DFT results

wurtzite BeTe
functional: SCAN
V/N: 22.4 A^3/atom

NaTl-type AlLi, +3% uniaxial deformation along [111]
functional: PBEsol
V/N: 16.2 A^3/atom